First-principles data

Q: What does strained cells' stresses (r2SCAN) give for Cu4TiTeSe3 [R3m] (temperature: 300, bands: hse06, carriers: electrons, doping: 19)?
A: The longitudinal elastic modulus (AMSET input) is 109 GPa.

Q: What does strained cells' stresses (r2SCAN) give for Mg2ZnBN3 [P63/mmc]?
A: The longitudinal elastic modulus (AMSET input) is 179 GPa.

Q: What does strained cells' stresses (r2SCAN+rVV10) give for the silver tantalum telluride Ag3TaTe4 [#215] (temperature: 600, bands: hse06, carriers: holes, doping: 19)?
A: The longitudinal elastic modulus (AMSET input) is 36 GPa.

Task: estimate the strained cells' stresses (r2SCAN) result for HgBe2Se3 [Cc].
Answer: longitudinal elastic modulus (AMSET input) 115 GPa

Task: estimate the strained cells' stresses (r2SCAN) result for ordered AgIn0.5Ga0.5TeSe [#5] (temperature: 900, bands: hse06, carriers: holes, doping: 19).
Answer: longitudinal elastic modulus (AMSET input) 67 GPa